Calculated properties

* Sr2V0.5Fe0.5O4 [I4/mmm, tetragonal], random alloy: r2SCAN+U enthalpy of formation -2.8 eV atom⁻¹
* C10H10N4S [P-1]: r2SCAN+rVV10 enthalpy of formation 0.0 eV atom⁻¹
* Cd1 Ge4 Se1 Te4 [P3m1, trigonal]: r2SCANh enthalpy of formation -0.1 eV atom⁻¹
* Ba3 Ca1 Cu1 O17 Si6 [Ama2, orthorhombic]: r2SCAN+U enthalpy of formation -3.1 eV atom⁻¹
* CsInGa2Cl8 [P-3]: r2SCAN+rVV10 enthalpy of formation -1.6 eV atom⁻¹
* Au4 Ca3 Zn7 [C2/m, monoclinic]: r2SCAN enthalpy of formation -0.5 eV atom⁻¹
* Cl6 Pd1 Sn2 [P2_1/c, monoclinic]: r2SCAN+rVV10 enthalpy of formation -1.0 eV atom⁻¹
* LaOBr [P4/nmm]: optB86b-vdW enthalpy of formation -3.1 eV atom⁻¹
* Cu1 O4 Sr2 [I4/mmm, tetragonal]: r2SCAN enthalpy of formation -2.0 eV atom⁻¹
* Ho1 Nd1 O4 Si1 Te1 [Pbcm, orthorhombic]: r2SCAN enthalpy of formation -3.2 eV atom⁻¹
* BaIn2O4 [P21/c]: HSE06+D3 enthalpy of formation -2.0 eV atom⁻¹
* Au1 Br3 I1 [P1, triclinic]: r2SCAN+rVV10 enthalpy of formation -0.1 eV atom⁻¹
* LiFe(SeO4)2 [C2/m]: r2SCAN+U enthalpy of formation -1.2 eV atom⁻¹
* B2 Cu1 Pt4 [P-3m1, trigonal]: r2SCAN enthalpy of formation -0.2 eV atom⁻¹
* C4 Ta1 Ti1 V2 [P2/m, monoclinic]: r2SCAN enthalpy of formation -0.7 eV atom⁻¹
* ordered Sr0.5Ca0.5Zn5 [Pmmm, orthorhombic]: r2SCAN enthalpy of formation -0.2 eV atom⁻¹
* BaCO3 (barium carbonate) [Imm2, orthorhombic]: rMS-RPBEl enthalpy of formation -2.2 eV atom⁻¹ [experimental value: BaCO3 (witherite, Pnma): formation enthalpy -291.3 kcal/mol (single crystal, 298 K)]
* As1 Cl1 Te1 [P3m1, trigonal]: RPA@r2SCAN enthalpy of formation -0.3 eV atom⁻¹
* Cu3 Ti4 [I4/mmm, tetragonal]: GAM enthalpy of formation 0.0 eV atom⁻¹
* Ge0.75Rh0.25Se [Pnma, orthorhombic], random alloy: r2SCAN+rVV10 (remark: The cell didn't keep the structure that is given, since its atoms moved up to 2.2 Å from their sites, so its values are those of a distorted form) enthalpy of formation -0.2 eV atom⁻¹
* In1 Mg8 [C2/m, monoclinic]: r2SCAN enthalpy of formation 0.0 eV atom⁻¹
* Ir1 O5 Sb2 [C2/c, monoclinic]: r2SCAN+rVV10 enthalpy of formation -1.2 eV atom⁻¹
* Li3N (trilithium nitride) [P6/mmm, hexagonal]: PBE enthalpy of formation -0.4 eV atom⁻¹ [experimental value: formation enthalpy -164.6 kJ/mol, or -0.4265 eV/atom (298 K)]
* Mo2 Si1 [I4/mmm, tetragonal]: r2SCAN enthalpy of formation -0.2 eV atom⁻¹